Formula & Space group & Functional & Result \\
\hline
Ba₆BiSe₂I₃ & C2/m & r²SCAN+rVV10 & partial DOS of Ba 5d states at E_F per eV and Ba atom 0.66; partial DOS of Bi 6s states at E_F per eV and Bi atom 0.001; partial DOS of Bi 6p states at E_F per eV and Bi atom 0.063; partial DOS of Se 4p states at E_F per eV and Se atom 0.026; partial DOS of I 5p states at E_F per eV and I atom 0.031 \\
Ca₂V₃O₈ (calcium vanadium oxide) & C2/m & r²SCAN+U & atomic volume 12.0 Å³ per atom \\